Calculated properties

We ran DFT (r2SCAN) on WBa2S5 (space group C2/m) and found that its magnetic moment per formula unit is 0.00 μB.
When rock-salt lanthanum nitride is calculated with r2SCANh, the magnetic moment per formula unit is 0.00 μB.
We ran DFT (PBEsol) on Pt2VSSe5 (space group P3m1) (remark: another spin order may be lower) and found that its net magnetic moment is 1.29 μB per formula unit.
When Y5Gd11O24 (space group C2) is calculated with DFT (r2SCAN), the total magnetic moment is 7.00 μB/formula unit.
We ran DFT (r2SCAN) on ScRbS2 (space group R-3m) and found that its magnetic moment is 0.00 μB/formula unit.
When WV2MnO8 (space group Cmmm) is calculated with DFT (PBEsol) (remark: another spin order may be lower), the net magnetic moment is 5.82 μB per formula unit.
We ran HSEsol on K2V4O13Te (space group P1) and found that its total magnetic moment per formula unit is 0.00 μB.
We ran r2SCAN+rVV10 on NiC2N2S2 (space group C2/m) (remark: other calculations of this phase find no net moment) and found that its total magnetic moment is 2.00 μB/formula unit.